compound  space group  case  method  result
CsFeSbF6  P1  -  r²SCAN+U  V/N 18.9 Å³ per atom
BaRhIn2  Cmcm  -  r2SCAN  resistivity–mean free path product along the worst axis 30.8 ×10⁻¹⁶ Ω m²
Hf2(CN2)N2 (10-10) surface  P-3m1  terminated by a half layer of CN2 over HfN, from the bulk band edges  HSE06  CBM depth below vacuum 2.17 eV
Y2Ru3Ga  P63/mmc  -  r2SCAN  principal component of the electric field gradient at the gallium site -5.35 ×10²¹ V/m²; Ga quadrupolar asymmetry parameter ηQ 0.00; unsigned quadrupole coupling constant (QCC) of Ga 22.1 MHz; position of the highest-frequency peak in the gallium NQR spectrum 11.1 MHz